V2Si2O7 (P-1) | r2SCAN+U with the gap of HSE06, with independent particles | film's extinction coefficient k at 365 nm: 0.07 | film's refractive index n at 365 nm: 2.00
Fe5GaGe2 (I4/mmm) | r2SCAN, with independent particles | film's extinction coefficient k at 365 nm: 2.26 | film's refractive index n at 365 nm: 2.42
YIr2P (I41/amd) | r2SCAN, with independent particles | film's extinction coefficient k at 365 nm: 2.37 | film's refractive index n at 365 nm: 2.54